With isotropic Eliashberg theory in PBEsol, we obtain for monoclinic AgLi₅ (space group C2/m, monoclinic) a superconducting transition temperature from isotropic Eliashberg theory of 0.2 K.